| crystal | symmetry | theory | ρλ product along the least favorable axis [×10⁻¹⁶ Ω m²] |
|---|---|---|---|
| orthorhombic Mo2NiPt | Pmmn | r²SCAN | 16.9 |
| trigonal CaLaN | P3m1 | r2SCAN+rVV10 | 39.1 |